DFT results

Compound  Symmetry  Case  Functional  Result
tetragonal CrPt₆Zn  P4/mmm, no. 123  -  r2SCAN  plasma energy ħω_p 3.83 eV; r.m.s. Fermi speed 2.47 ×10⁵ m/s; interconnect figure of merit ρλ 10.4 ×10⁻¹⁶ Ω m²; minimum unscreened plasma frequency 3.20 eV; plasma frequency along the direction where it is highest 4.11 eV; product of bulk resistivity and mean free path (ρ0λ) along the optimal axis 9.03 ×10⁻¹⁶ Ω m²
Y2FeRh5B2  P4/mbm  -  r2SCAN  closest Rh–B contact distance 2.24 angstrom; closest Fe–Rh contact distance 2.68 angstrom; closest Y–B contact distance 2.70 angstrom
ZrTiO4  P2/c  Al on Zr's site, in the growth that favours it most  r2SCAN with HSE06 band edges  formation energy at the VBM for charge state -1 3.98 eV
monoclinic Y₄Ni₄Ga  C2/m, no. 12  neutral yttrium vacancy (VY), Y-rich limit  r2SCAN  defect formation energy 2.65 eV